Simulation summary

According to vdW-DF2, MgZrS2 (P63/mmc) has a cell volume of 153.5 Å³ and a number of atoms in the cell of 8. According to r2SCAN+rVV10, Bi2CdIr2Zr (I-42d, #122) has a unit cell volume (24 atoms) of 537.6 Å³ and a volume per atom of 22.40 Å³. According to r2SCAN, NOSn6 (R-3, #148) has a unit cell volume (hexagonal axes) of 518.5 Å³ and a number of atoms in the cell of 24. At the PBEsol level, CoNi2Pt (P2/m, #10) shows a volume of the conventional unit cell (Z = 1) of 47.04 Å³ and a volume per atom of 11.76 Å³. At the PET-OMAD-S (machine-learned potential) level, half-Heusler AsLiMg shows a cell volume of 232.8 Å³, a number of formula units Z of 4 and a volume per atom of 19.40 Å³. According to r2SCAN+U, AuBa2FeO6 (Fm-3m, #225) has a unit cell volume of 526.8 Å³ and a number of atoms in the cell of 40. At the HSE06 level, Sr3SiO (Imma) shows a cell volume V (Z = 4) of 510.5 Å³ and a volume per atom of 25.53 Å³. According to r2SCAN+rVV10, Bi2CaSe4 (I-4m2, #119) has a conventional cell volume of 402.2 Å³ and a number of formula units Z of 2. At the PET-MAD-S 1.6 (machine-learned potential) level, Al5Rh3 (Cmm2, #35) shows a conventional cell volume of 225.0 Å³ and a number of formula units Z of 2. According to r2SCAN-L, Hf3Pt (Pm-3n, #223) has a volume of the conventional unit cell (8 atoms) of 156.6 Å³. According to PBEsol, Cd2PbSe4Zn (Cm, #8) has a cell volume V (Z = 2) of 450.7 Å³ and a volume per atom of 28.17 Å³. At the PBEsol level, Bi2Ca3EuSb4 (Cm, #8) shows a volume of the conventional unit cell (20 atoms) of 591.6 Å³.